{"formula": "tetragonal IrCoNi2Si2", "sg": "P4mm, tetragonal", "xc": "PBEsol+DMFT", "largest paramagnetic-state d-shell local moment at long times [μB]": 0.618, "maximum instantaneous local moment of a d shell [μB]": 1.455, "quasiparticle mass enhancement": 1.653}
{"formula": "cubic Laves phase HfV2", "xc": "PBE+D3", "total magnetic moment per atom [μB per atom]": 0.00}
{"formula": "tetragonal CaIrZn3", "sg": "P4/nmm, tetragonal", "xc": "r2SCAN", "remark": "metallic, and in good metals electrons carry most of the heat", "Pugh ratio (K/G)": 3.49, "longitudinal acoustic velocity [km s⁻¹]": 3.70, "speed of sound (transverse waves) [km s⁻¹]": 1.69, "mean sound speed [km s⁻¹]": 1.90, "TD [K]": 211, "theoretical minimum κL [W/mK]": 0.55}
{"formula": "tetragonal CaRu2Ga2C", "sg": "P4/mmm, tetragonal", "xc": "r2SCAN", "lightness (L*)": 75, "CIELAB red-green coordinate a*": 3, "CIELAB yellow-blue coordinate b*": 5, "chroma C*": 6}
{"formula": "CsCu2P", "sg": "I41/amd", "case": "at 1 GPa", "xc": "r2SCAN", "remark": "doubtful", "orientationally averaged effective hole mass (harmonic average) [m_0]": 0.838}
{"formula": "MgGa2SiP4", "sg": "I-42m", "case": "(102) surface", "xc": "r2SCAN", "surface ionization potential (IP) [eV]": 5.63}
{"formula": "Ba2Ca3Si4", "sg": "C2/m", "xc": "r2SCAN", "magnetic polarization J [T]": 0.025, "spin polarization at EF [%]": 15}
{"formula": "hexagonal GaN(10-10)/hexagonal LiO(0001)", "xc": "r2SCAN+rVV10", "work of interfacial separation [J/m²]": 1.45, "shortest interatomic distance across the interface [angstrom]": 1.86, "interface dipole potential step ΔV [eV]": 3.05}